According to r²SCAN, strontium tungsten oxide (SrWO4) in No. 13 has a cell volume of 168.4 Å³, a number of atoms in the cell of 12 and a volume per atom of 14.03 Å³. At the GGA-PBEsol level, MgZnO2 in No. 156 shows a volume of the conventional unit cell of 94.90 Å³ and a number of atoms in the cell of 8.